Task: estimate the r2SCAN+rVV10 result for Sn3Al2N4 [No. 156].
Answer: average volume per atom 17.0 Å³ per atom

Q: What does r²SCAN give for In3RhSc12 [No. 123]?
A: The ω_p is 1.75 eV, the Fermi-surface rms average of v_F is 1.86 ×10⁵ m/s, the ρ·λ is 33.3 ×10⁻¹⁶ Ω m², the ω_p,min is 1.64 eV, the maximum plasma frequency is 1.80 eV and the figure of merit ρλ along the optimal transport axis is 30.0 ×10⁻¹⁶ Ω m².

Task: estimate the r2SCAN+U shifted to the HSE06 gap result for Fe5P4O16 [No. 2].
Answer: n(0) 1.81, clamped-ion dielectric permittivity ε(∞) 3.29, refractive index at a wavelength of 589 nm 1.75, long-wavelength Δn 0.098, birefringence Δn at 589 nm 0.201 and absorption threshold for vertical transitions at α = 1 μm⁻¹ 1.64 eV

Task: estimate the r2SCAN+rVV10 result for C4H14Br2N2O [C2/c].
Answer: energy above the ground-state hull 101 meV per atom, atomization energy per atom 3.84 eV per atom and theoretical density 2.07 g/cm^3

Task: estimate the r2SCAN with HSE06 band edges result for F on O's site in Sc4In2O9 [P-3c1] (site 6f at 0.31 0 0.25, in the growth that favours it most).
Answer: formation energy in the +1 charge state with the Fermi level at the valence band maximum -2.83 eV and formation energy in the -1 charge state with the Fermi level at the valence band maximum 6.88 eV

Q: What does HSE give for Sc4C2TeS [No. 187]?
A: The calculated energy gap is 0.00 eV.

Q: What does r2SCAN with HSE06 band edges give for Al on Mg's site in MgHf2O5 [Cmcm] (remark: further charges may be stable)?
A: The number of unpaired electrons in the +1 charge state is 0.00, the number of unpaired electrons in the 0 charge state is 1 and the number of unpaired electrons in the -2 charge state is 1.

Q: What does r2SCAN+rVV10 give for Hg2GeTe4 [No. 82]?
A: The theoretical density is 7.17 g/cm^3, the decomposition energy (negative if stable) is -17 meV per atom and the atomization energy per atom is 2.35 eV per atom.

Q: What does vdW-DF2 give for VMo2Se2Te4 [No. 156] (+2% biaxial strain in the (0001) plane)?
A: The average volume per atom is 28.6 Å³ per atom.

Q: What does r2SCAN+rVV10 give for BiYBr6 [No. 5]?
A: The enthalpy of formation is -1.47 eV per atom.

Task: estimate the r²SCAN result for amorphous Ta0.6Ge0.4O2.3 on 4H-SiC (remark: a learned potential made the glass).
Answer: gate dielectric density 5.587 g/cm^3 and ion-clamped dielectric constant of the insulator 3.335

Q: What does r2SCAN+rVV10 give for Ba2N2S [No. 15]?
A: The largest local spin moment inside an integration sphere is 0.24 Bohr magnetons and the energy of the most stable non-altermagnetic spin configuration with respect to the most stable altermagnetic one is -55 meV per magnetic atom.

Q: What does r²SCAN give for Mn3MoTi2 [No. 123]?
A: The T_MF is 601 K, the Weiss constant θ is 558 K and the total magnon bandwidth W_mag is 399 meV.

Task: estimate the r²SCAN result for Bi2La4O9 [No. 1].
Answer: m_e* (21° from [1−10]) 1.1 m_0, m_e* (19° from [11−1]) 1.4 m_0 and m_e* (10° from [011]) 4.2 m_0

Task: estimate the r²SCAN result for Gd2Zr2O7 [Fd-3m].
Answer: average atomic basin volume of gadolinium from Bader analysis 14.6 Å³, average atomic basin volume of zirconium from Bader analysis 10.0 Å³ and average atomic basin volume of oxygen from Bader analysis 14.1 Å³

Q: What does r2SCAN+rVV10 give for La3SbPO [No. 11]?
A: The average atomic basin volume of lanthanum from Bader analysis is 25.4 Å³, the average atomic basin volume of antimony from Bader analysis is 49.6 Å³, the average atomic basin volume of phosphorus from Bader analysis is 34.8 Å³ and the average atomic basin volume of oxygen from Bader analysis is 14.1 Å³.

Task: estimate the r²SCAN result for Pd7ScTe2 [No. 139].
Answer: average atomic basin volume of scandium from Bader analysis 9.9 Å³, average atomic basin volume of palladium from Bader analysis 18.3 Å³ and average atomic basin volume of tellurium from Bader analysis 21.7 Å³

Task: estimate the rVV10 result for Sb2Se2Te [No. 166] (+2% uniaxial strain along [0001]) (remark: doubtful: the gap is so narrow that the bands may be inverted).
Answer: hole conductivity effective mass (directional harmonic mean) 0.145 m_0

Q: What does r2SCAN+rVV10 give for CsPuBr5 [P-1]?
A: The minimum Pu–Br interatomic distance is 2.70 angstrom and the minimum Cs–Br interatomic distance is 3.77 angstrom.

Q: What does DSH give for C4H8N3O4As [P1] (at 0.5 GPa)?
A: The calculated E_g (direct) is 6.498 eV.

Q: What does r²SCAN give for NiRh3Ir [P-1]?
A: The total DOS at the Fermi energy calculated with SOC is 1.23 per eV per atom and the E_coh with spin-orbit coupling is 5.33 eV per atom.

Q: What does r2SCAN with HSE06 band edges give for a vacant S site (Va_S) in Ga3LaCaS7 [No. 4] (site 2a at 0.19 0.0 0.11, in the growth that favours it most) (remark: further charges may be stable)?
A: The energy of defect formation with the Fermi level at the gap centre is 1.26 eV.

Q: What does BEEF-vdW give for Hf4C2SbAs [No. 187]?
A: The density of states within about 0.4 eV of the Fermi energy is 0.427 states/eV per atom.

Q: What does r2SCAN+rVV10 give for IrLa5S4 [No. 87]?
A: The average volume per atom is 25.9 Å³ per atom.